DFT results

With HSE06 hybrid DFT, we obtain for BaS3 (P-421m) (carriers: holes) a smallest principal hole effective mass in HSE06 without spin-orbit coupling of 1.39 m_0, a hole mass m_h (max. over directions, HSE06 w/o SOC) of 1.68 m_0, an assured hole density-of-states effective mass (HSE06, without SOC) of 2.38 m_0, a p-type Fermi surface complexity factor calculated with HSE06 neglecting spin–orbit interaction of 1.9, an assured valence-band Fermi surface complexity factor N_v*K* from HSE06 without spin–orbit interaction of 1.9 and a smallest same-k energy spacing of the two uppermost valence bands near the band edge in HSE06 without spin-orbit interaction of 0.00 eV.